First-principles data

| Compound | Space group | Case | Method | Cubic-to-harmonic force ratio in percent at classical thermal displacements | Percentage contribution of four-phonon processes to the scattering of heat-carrying phonons | Percentage contribution of tunneling to thermal conductivity |
|---|---|---|---|---|---|---|
| calcium ferrite-type MgAl2O4 | Pnma | at 600 K | DFT-r2SCAN | 15 | 16 | 30 |
| CdAl4As4Se | R3m | at 300 K | DFT-r2SCAN | 17 | 16 | 1 |
| barium nickel uranium oxide Ba<sub>2</sub>NiUO<sub>6</sub> | Fm-3m | at 600 K | r²SCAN+U | 19 | 20 | 21 |
| zincblende silicon carbide | - | at 300 K | DFT-r2SCAN | 10 | 1 | 1 |
| grandidierite MgAl<sub>3</sub>SiO<sub>6</sub>(BO<sub>3</sub>) | - | at 600 K | DFT-r2SCAN | 18 | 8 | 20 |
| SrAg<sub>2</sub>P<sub>4</sub>O<sub>12</sub> | P4/nbm | at 600 K | DFT-r2SCAN | 19 | 25 | 44 |
| alpha-sodium metaaluminate | R-3m | at 300 K | DFT-r2SCAN | 13 | 7 | 1 |
| gold aluminum telluride AuAlTe | C2/m | at 600 K | r²SCAN+rVV10 | 28 | 16 | 5 |
| TmBi<sub>2</sub>O<sub>4</sub>Br | P4/mmm | at 600 K | DFT-r2SCAN | 21 | 15 | 11 |
| nickel platinum oxide NiPtO<sub>4</sub> | Cmmm | at 600 K | r²SCAN+U | 18 | 11 | 1 |
| InGeIrO<sub>6</sub> | P-31c | at 600 K | DFT-r2SCAN | 18 | 6 | 8 |
| CdGaSbSe | R3m | at 600 K | r²SCAN+rVV10 | 27 | 31 | 2 |
| AgZnFeF₆ | No. 163 | absolute temperature 300 K | r²SCAN+U | 23 | 17 | 24 |
| SrCa<sub>2</sub>SbN | P4/mmm | at 300 K | DFT-r2SCAN | 14 | 15 | 4 |
| gadolinium zirconium oxide Gd<sub>4</sub>Zr<sub>3</sub>O<sub>12</sub> | P-1 | at 300 K | DFT-r2SCAN | 14 | 4 | 8 |
| potassium sodium rhenium hydride KNaReH<sub>9</sub> | Pnma | at 300 K | DFT-r2SCAN | 15 | 9 | 16 |
| rubidium zinc antimonide Rb<sub>4</sub>ZnSb<sub>2</sub> | R-3m | at 300 K | r²SCAN+rVV10 | 28 | 14 | 10 |
| Ag<sub>2</sub>HgGeTe<sub>4</sub> | I-4 | at 300 K | r²SCAN+rVV10 | 25 | 32 | 25 |
| magnesium zinc selenide MgZn<sub>3</sub>Se<sub>4</sub> | P-43m | at 600 K | DFT-r2SCAN | 30 | 26 | 3 |
| cubic barium ruthenate | - | at 300 K | DFT-r2SCAN | 19 | 9 | 4 |
| indium aluminum chromium oxide In<sub>2</sub>AlCrO<sub>6</sub> | R3 | at 600 K | r²SCAN+U | 19 | 6 | 9 |
| SnB<sub>2</sub>O<sub>3</sub>F<sub>2</sub> | P31m | at 300 K | r²SCAN+rVV10 | 12 | 6 | 2 |
| barium platinum ruthenium oxide BaPtRuO<sub>6</sub> | P312 | at 300 K | DFT-r2SCAN | 16 | 8 | 4 |
| SrCaSeS | R3m | at 300 K | r²SCAN+rVV10 | 18 | 8 | 1 |